First-principles data

When the scandium gallium aluminum nitride ScGaAl2N4 in P4/mmm, no. 123 is calculated with AM05, the unit-cell volume is 75.28 Å³, the number of formula units Z is 1 and the volume per atom is 9.410 Å³.

We ran DFT-r2SCAN on AgMoO3F in P21/m and found that its unit-cell volume is 169.2 Å³ and its number of formula units Z is 2.

We ran DFT-HSE06 on CaCu3SiGe3O12 in R-3 and found that its unit-cell volume (hexagonal axes, 60 atoms) is 546.3 Å³.

We ran PET-OMat-S (machine-learned potential) on the tantalum niobium carbide Ta3NbC4 in Cmmm, no. 65 and found that its unit-cell volume is 180.4 Å³ and its number of formula units Z is 2.

When CaTh4As6O24 in P1, no. 1 is calculated with DFT-r2SCAN, the unit-cell volume (Z = 1) is 533.8 Å³.

When CsAu3Se2 in C2/m is calculated with PET-MAD-S 1.6 (machine-learned potential), the unit-cell volume is 366.2 Å³ and the number of atoms in the cell is 12.

We ran rev-vdW-DF2 on GeSe in I4/mmm, no. 139 and found that its unit-cell volume is 88.58 Å³ and its number of formula units Z is 2.

When the vanadium rhenium boride V3Re5B4 in P1, no. 1 is calculated with DFT-r2SCAN, the unit-cell volume is 132.7 Å³, the number of formula units Z is 1 and the volume per atom is 11.06 Å³.

We ran DFT-r2SCAN on Zn3S2Se in P31m, no. 157 and found that its unit-cell volume is 247.2 Å³ and its number of atoms in the cell is 12.

When the silver gold sulfide AgAuS in P2_1/m, no. 11 is calculated with r2SCAN+D4, the unit-cell volume (6 atoms) is 132.8 Å³ and the volume per atom is 22.13 Å³.

When rocksalt GaN in Fm-3m, no. 225 is calculated with r2SCAN+SOC, the unit-cell volume is 74.98 Å³ and the number of atoms in the cell is 8.

We ran DFT-r2SCAN on FeCoAl in P-3m1 and found that its unit-cell volume is 70.50 Å³ and its number of formula units Z is 2.

When the yttrium palladium germanide Y2PdGe6 in Amm2, no. 38 is calculated with SevenNet-l3i5 (machine-learned potential), the unit-cell volume is 367.8 Å³ and the number of atoms in the cell is 18.

When ZrMoN2 in P-6m2 is calculated with PET-MAD-S 1.6 (machine-learned potential), the unit-cell volume (Z = 1) is 51.17 Å³.

We ran r2SCAN+rVV10 on C20H36BrCuN4 in I-4m2, no. 119 and found that its unit-cell volume is 1256 Å³ and its number of formula units Z is 2.

We ran DFT-PBEsol on the Co-Ni-Ir compound CoNi5Ir in I4mm, no. 107 and found that its unit-cell volume (14 atoms) is 154.6 Å³ and its volume per atom is 11.04 Å³.